DFT results

RbMoO3(IO3) (rubidium molybdenyl iodate) (space group Pna21)
functional: DFT (r2SCAN)
ΔE_hull: 0.0 meV/atom
cohesive energy (E_coh): 4.24 eV per atom
mass density: 4.55 g/cm³
ΔEf with SOC: -1.489 eV per atom

Mn2HfTiO6 (space group R3)
functional: r2SCAN+U
ΔE_hull: 36 meV/atom
mass density: 6.31 g/cm³
ΔEf with SOC: -2.947 eV per atom

Sr2CaAl2As4 (space group C2/m)
functional: r2SCAN+rVV10
ΔE_hull: 42 meV/atom
cohesive energy (E_coh): 3.99 eV per atom
mass density: 4.21 g/cm³

C40 tungsten silicide
functional: DFT (r2SCAN)
ΔE_hull: 72 meV/atom
cohesive energy (E_coh): 6.01 eV per atom
mass density: 9.96 g/cm³
ΔEf with SOC: -0.212 eV per atom
measured: density = 10.12 g/cm³ (CrSi2 type (C40), X-ray density); WSi2 (I4/mmm): formation enthalpy = -22.4 kcal/mol (298 K)

CsNaHg2F8 (space group P-1)
functional: DFT (r2SCAN)
ΔE_hull: 36 meV/atom
cohesive energy (E_coh): 2.69 eV per atom
mass density: 5.56 g/cm³
ΔEf with SOC: -1.889 eV per atom

RaEu2PdO5 (space group P4/mbm)
functional: DFT (r2SCAN)
ΔE_hull: 0.0 meV/atom
cohesive energy (E_coh): 5.21 eV per atom
mass density: 8.90 g/cm³
ΔEf with SOC: -2.541 eV per atom

RbCdRuCl6 (space group C2)
functional: r2SCAN+rVV10
ΔE_hull: 48 meV/atom
cohesive energy (E_coh): 3.20 eV per atom
mass density: 3.27 g/cm³

Cs2BaIn2Br6 (space group C2/m)
functional: r2SCAN+rVV10
ΔE_hull: 109 meV/atom
cohesive energy (E_coh): 3.25 eV per atom
mass density: 3.86 g/cm³

TlCuHgS2 (space group P2/c)
functional: r2SCAN+rVV10
ΔE_hull: 71 meV/atom
cohesive energy (E_coh): 2.92 eV per atom
mass density: 7.35 g/cm³
ΔEf with SOC: -0.218 eV per atom

HgPdBr6 (space group C2/m)
functional: r2SCAN+rVV10
ΔE_hull: 55 meV/atom
cohesive energy (E_coh): 2.08 eV per atom
mass density: 5.84 g/cm³
ΔEf with SOC: -0.322 eV per atom

vacancy-ordered double perovskite cesium palladium(IV) bromide
functional: r2SCAN+rVV10
ΔE_hull: 0.0 meV/atom
cohesive energy (E_coh): 2.85 eV per atom
mass density: 4.81 g/cm³

NaC6O2Br4 (space group P21/c)
functional: r2SCAN+rVV10
ΔE_hull: 324 meV/atom
cohesive energy (E_coh): 4.81 eV per atom
mass density: 3.26 g/cm³

NaLiMgCl4 (space group Imma)
functional: DFT (r2SCAN)
ΔE_hull: 19 meV/atom
cohesive energy (E_coh): 3.47 eV per atom
mass density: 2.11 g/cm³

Ba3Ga3N5 (space group P-1)
functional: DFT (r2SCAN)
ΔE_hull: 26 meV/atom
cohesive energy (E_coh): 4.19 eV per atom
mass density: 6.15 g/cm³
measured: Ba3Ga3N5 (monoclinic, C2/c): density = 6.004 g/cm³ (calculated from X-ray cell)

NbCoRuSn (space group F-43m)
functional: DFT (r2SCAN)
ΔE_hull: 30 meV/atom
cohesive energy (E_coh): 5.45 eV per atom
mass density: 9.93 g/cm³
ΔEf with SOC: -0.266 eV per atom

(NH4)2PtCl6 (space group Fm-3m)
functional: r2SCAN+rVV10
ΔE_hull: 5 meV/atom
cohesive energy (E_coh): 3.24 eV per atom
mass density: 3.21 g/cm³
ΔEf with SOC: -0.753 eV per atom
measured: density = 3065 kg/m³ (293 K), formation enthalpy = -992 kJ/mol (298 K)